DFT results

GFN1-xTB (tight binding) gives InGa2BP4 (Pm) a unit cell volume (8 atoms) of 164.7 Å³ and a volume per atom of 20.59 Å³.
DFT (r2SCAN) predicts that Bi3O2(AsO4)2 (P-1) has a unit cell volume (30 atoms) of 419.4 Å³.
DFT (r2SCAN) gives intermetallic RuCu (P-6m2) a unit cell volume of 25.66 Å³ and a number of atoms in the cell of 2.
DFT (LDA) predicts that alpha-copper metavanadate has a unit cell volume (Z = 1) of 91.98 Å³ and a volume per atom of 10.22 Å³.
DFT (r2SCAN) predicts that Fe5Ge6Te6 (P-3m1) has a unit cell volume of 388.8 Å³ and a number of formula units Z of 1.
r2SCAN+D4 predicts that monoclinic TaNi3 has a unit cell volume of 190.7 Å³ and a number of atoms in the cell of 16.
DFT (LDA) gives MgSbSe2Br (C2/m) a unit cell volume of 498.3 Å³ and a number of atoms in the cell of 20.
DFT (r2SCAN) gives Bi2Mo2O7(TeO3)2 (P-1) a unit cell volume (Z = 2) of 540.0 Å³ and a volume per atom of 14.21 Å³.
DFT (r2SCAN) predicts that LuRhGe2 (Immm) has a unit cell volume (32 atoms) of 582.7 Å³ and a volume per atom of 18.21 Å³.
MACE-MPA-0+D3(BJ) (machine-learned potential) gives zinc hafnium tin oxide (Zn2HfSnO6) (R3) a unit cell volume (hexagonal axes) of 349.0 Å³, a number of formula units Z of 3 and a volume per atom of 11.63 Å³.
DFT (r2SCAN) gives cesium potassium copper arsenide (CsK2Cu3As2) (R-3m) a unit cell volume (hexagonal axes) of 623.5 Å³, a number of formula units Z of 3 and a volume per atom of 25.98 Å³.
DFT (r2SCAN) gives rhenium silver fluoride (ReAgF6) (R-3) a unit cell volume (hexagonal axes) of 369.8 Å³ and a number of formula units Z of 3.
DFT (PBEsol) predicts that hafnium titanium nitride (Hf2TiN) (P6_3/mmc) has a unit cell volume of 126.5 Å³ and a number of atoms in the cell of 8.
DFT (PBE) predicts that sodium gallium hydride (Na2GaH5) (C2/m) has a unit cell volume of 481.3 Å³ and a number of atoms in the cell of 32.
MACE-MPA-0 (machine-learned potential) gives Al3As2Sb (I-4m2) a unit cell volume of 303.1 Å³ and a number of formula units Z of 2.
r2SCAN+U+rVV10 gives MnTi2Cl6 (P-3m1) a unit cell volume of 205.9 Å³ and a number of formula units Z of 1.
DFT (r2SCAN) gives yttrium actinium plutonium oxide (YAcPuO6) (P-31c) a unit cell volume (18 atoms) of 298.6 Å³.
DFT (LDA) predicts that CrWB2 (Amm2) has a unit cell volume of 72.82 Å³ and a number of formula units Z of 2.
DFT (r2SCAN) gives Hg2Al2Sb2TeSe (Cmm2) a unit cell volume of 494.1 Å³ and a number of formula units Z of 2.
r2SCAN+rVV10 predicts that TaTe2Cl6 (P-1) has a unit cell volume of 508.5 Å³ and a number of atoms in the cell of 18.
DFT (r2SCAN) gives Sr2NiTeO6 (Fm-3m) a unit cell volume (40 atoms) of 494.0 Å³ and a volume per atom of 12.35 Å³.
r2SCAN+rVV10 predicts that anti-K2NiF4-type Sr4Sb2O has a unit cell volume (Z = 2) of 422.9 Å³.
DFT (r2SCAN) gives bcc iron (Im-3m) a unit cell volume (2 atoms) of 23.43 Å³.
PET-MAD-S 1.6 (machine-learned potential) gives Fr2KIBr2 (C2/m) a unit cell volume of 1176 Å³ and a number of atoms in the cell of 24.
DFT (r2SCAN) predicts that tungsten molybdenum nickel silicide (WMoNi2Si2) (Cmc2_1) has a unit cell volume (24 atoms) of 290.9 Å³.
DFT (r2SCAN) gives intermetallic TiTcNiAl (F-43m) a unit cell volume of 214.8 Å³ and a number of atoms in the cell of 16.
DFT (PBEsol) gives yttrium silver antimonide (YAgSb2) (P4/nmm) a unit cell volume of 187.6 Å³ and a number of atoms in the cell of 8.
MACE-MPA-0 (machine-learned potential) gives InGaSb2O8 (P-1) a unit cell volume (12 atoms) of 143.3 Å³.
DFT (PBEsol) predicts that intermetallic KNi2Hg9 (P6/mmm) (remark: doubtful: it relaxed to a cell whose proportions differ from the given one's by over 8%) has a unit cell volume of 244.2 Å³, a number of formula units Z of 1 and a volume per atom of 20.35 Å³.
r2SCAN+rVV10 gives Mg19BeSe19S (R3m) a unit cell volume (hexagonal axes, Z = 3) of 2404 Å³.
PET-MAD-S 1.6 (machine-learned potential) gives PtCo3Ge2Si2 (Pm) a unit cell volume (8 atoms) of 104.4 Å³ and a volume per atom of 13.05 Å³.
DFT (PBEsol) predicts that Hf2TiN2O (I4/mmm) has a unit cell volume of 130.6 Å³ and a number of formula units Z of 2.